DFT results

- ScTi8Cl18 in P1: r²SCAN+U+rVV10 largest local moment 1.70 μB, μ_0M 0.00 T, energy of the lowest non-ferromagnetic order relative to the ferromagnetic state -32 meV per magnetic atom
- TiMo2Sn in I4/mmm: DFT-r2SCAN largest local moment 0.44 μB, μ_0M 0.00 T, absolute DOS spin polarization at E_F 0.0 %, energy of the lowest non-ferromagnetic order relative to the ferromagnetic state -11 meV per magnetic atom
- CsFe2Zn2As3 in P4mm: DFT-PBE largest local moment 1.99 μB, μ_0M 0.00 T, absolute DOS spin polarization at E_F 0.0 %, energy of the lowest non-ferromagnetic order relative to the ferromagnetic state -91 meV per magnetic atom
- Fe9Rh3Si4 in P-43m: DFT-PBE largest local moment 2.72 μB, μ_0M 1.16 T, absolute DOS spin polarization at E_F 39 %, energy of the lowest non-ferromagnetic order relative to the ferromagnetic state 133 meV per magnetic atom